Computed values

Crystal & Space group & System & Functional & Volume [Å³ per atom] \\
\hline
rhombohedral K3Mn2Br8 & R-3m, #166 & - & r2SCAN+U+rVV10 & 33.4 \\
L12 Ni3Ge & Pm-3m, #221 & - & r2SCAN & 11.0 \\
CuHg2InSe4 & I-4 & +1% biaxial strain in the (001) plane & BEEF-vdW & 29.0 \\
monoclinic Mg2Ge2SbP3 & C2, #5 & - & HSE06 & 24.0 \\